DFT results

- MnNbO4 (I-4m2): PET-OMat-S (machine-learned potential) (remark: doubtful: it relaxed to a cell whose proportions differ from the given one's by over 8%) volume of the unit cell 155.7 Å³, number of formula units Z 2
- In2GaP2As (Imm2, No. 44): PET-OMAD-S (machine-learned potential) volume of the unit cell 293.2 Å³, number of formula units Z 2
- Ge2BiSb3Te8 (Cm, No. 8): rev-vdW-DF2 volume of the unit cell 882.1 Å³, number of formula units Z 2, volume per atom 31.50 Å³
- SbInS2Te (Imm2, No. 44): PBE volume of the unit cell (20 atoms) 689.4 Å³, volume per atom 34.47 Å³
- Cu32Cd15FeO64 (I-4, No. 82): r2SCAN+U volume of the unit cell 2370 Å³, number of formula units Z 2
- Ta2ON2 (Pmn2_1, No. 31): r2SCAN volume of the unit cell (10 atoms) 114.8 Å³
- Y3TaN4 (Cmmm, No. 65): r2SCAN volume of the unit cell (Z = 2) 211.7 Å³
- LaLu2NbO7 (Cmcm, No. 63): MACE-MPA-0 (machine-learned potential) volume of the unit cell (44 atoms) 595.2 Å³, volume per atom 13.53 Å³
- SnGeSeTe (Cc, No. 9): PBEsol volume of the unit cell 432.5 Å³, number of atoms in the cell 16, volume per atom 27.03 Å³
- ScPdSi (P-6m2, No. 187): PET-MAD-S 1.6 (machine-learned potential) volume of the unit cell 99.49 Å³, number of atoms in the cell 6
- CsAsO2 (P-4, No. 81): r2SCAN volume of the unit cell 378.1 Å³, number of atoms in the cell 16
- CdMnTe2 (Pmm2, No. 25): HISS (remark: not the ground state) volume of the unit cell (Z = 3) 406.1 Å³, volume per atom 33.85 Å³
- Pt9Ag17Al (R3m, No. 160): r2SCAN volume of the unit cell (hexagonal axes) 1319 Å³, number of formula units Z 3
- Y3Cu3O8 (Cm, No. 8): r2SCAN volume of the unit cell (28 atoms) 374.1 Å³
- Cs2Fe(SO4)2 (C2/m, No. 12): r2SCAN volume of the unit cell (26 atoms) 466.2 Å³
- SrLaAgSn (F-43m, No. 216): MACE-MPA-0 (machine-learned potential) volume of the unit cell 478.0 Å³, number of atoms in the cell 16